DFT results

compound & space group & method & result \\
\hline
Ba1 Cu2 & No. 141 & r2SCAN & energy above hull 44 meV/atom; cohesive energy 3.26 eV/atom; states at Fermi level 0.46 per eV per atom; unenhanced Sommerfeld coefficient 3.24 mJ/(mol K²); density 6.00 g/cm³ \\
Sr2Pd4Ge3Sb & P-4m2 & r2SCAN & energy above hull 32 meV/atom; cohesive energy 4.14 eV/atom; states at Fermi level 0.45 per eV per atom; unenhanced Sommerfeld coefficient 10.5 mJ/(mol K²); density 7.54 g/cm³; formation energy with spin-orbit coupling -0.721 eV/atom \\
Cu1 Fe1 Hf1 Sc1 & No. 99 & r2SCAN & energy above hull 103 meV/atom; cohesive energy 4.87 eV/atom; states at Fermi level 0.70 per eV per atom; unenhanced Sommerfeld coefficient 6.64 mJ/(mol K²); density 8.70 g/cm³; formation energy with spin-orbit coupling -0.133 eV/atom \\
Hf1 Mo1 Rh1 Ta1 & No. 216 & r2SCAN & energy above hull 85 meV/atom; cohesive energy 6.83 eV/atom; states at Fermi level 0.38 per eV per atom; unenhanced Sommerfeld coefficient 3.60 mJ/(mol K²); density 13.84 g/cm³; formation energy with spin-orbit coupling -0.494 eV/atom \\
Mn1 Rh2 Ti1 & No. 123 & r2SCAN & energy above hull 20 meV/atom; cohesive energy 5.44 eV/atom; states at Fermi level 0.24 per eV per atom; unenhanced Sommerfeld coefficient 2.24 mJ/(mol K²); density 8.94 g/cm³ \\
Mn4 Mo1 Ti1 & No. 216 & r2SCAN & energy above hull 99 meV/atom; cohesive energy 3.84 eV/atom; states at Fermi level 0.77 per eV per atom; unenhanced Sommerfeld coefficient 10.86 mJ/(mol K²); density 7.21 g/cm³ \\
Eu1 Ge3 Pd1 & No. 107 & r2SCAN & energy above hull 0.0 meV/atom; cohesive energy 4.18 eV/atom; states at Fermi level 0.41 per eV per atom; unenhanced Sommerfeld coefficient 4.85 mJ/(mol K²); density 7.87 g/cm³ \\
Si1 Ti3 & No. 194 & r2SCAN & energy above hull 59 meV/atom; cohesive energy 5.16 eV/atom; states at Fermi level 0.82 per eV per atom; unenhanced Sommerfeld coefficient 7.76 mJ/(mol K²); density 4.61 g/cm³ \\